| compound | symmetry | functional | computed band gap Eg [eV] |
|---|---|---|---|
| monoclinic Cs3O6OsRb2 | C2/m, No. 12 | r²SCAN | 0.1 |